First-principles data

Calculations on Mo1 Pt3 (space group I4/mmm) with HSE06 hybrid DFT yield a volume of the conventional unit cell (Z = 2) of 119.7 Å³.
With DFT-LDA, we obtain for Pb3SnS4 (space group P4/mmm) a volume of the unit cell (Z = 1) of 192.6 Å³ and a volume per atom of 24.07 Å³.
With r²SCAN+rVV10, we obtain for Sb1 Se7 Sn4 (space group Cm) a unit cell volume of 646.6 Å³ and a number of atoms in the cell of 24.
Calculations on Hf3 O8 Sn1 (space group P-43m) with HSE06 hybrid DFT yield a unit cell volume (Z = 1) of 132.3 Å³.
Calculations on NbAg5 (space group P4/mmm) with GGA-PBEsol yield a volume of the conventional unit cell of 100.0 Å³, a number of atoms in the cell of 6 and a volume per atom of 16.67 Å³.
Calculations on ZrIrPtNi (space group Pmmm) with MACE-MPA-0 (machine-learned potential) yield a cell volume V (4 atoms) of 61.45 Å³.
With PET-OMAD-S (machine-learned potential), we obtain for BaBi2O6 (space group P-31m) a cell volume of 156.6 Å³, a number of formula units Z of 1 and a volume per atom of 17.40 Å³.
With MACE-MPA-0 (machine-learned potential), we obtain for In2GaAl3P6 (space group Cm) a unit cell volume (24 atoms) of 542.4 Å³.